With evGW0@PBEsol, we obtain for HfPtS$_8$Sn$_2$ [P3m1] (+1.2% (0001) biaxial strain) a theoretical lowest direct bandgap of 2.183 eV and a median energy of optical transitions of 5.355 eV.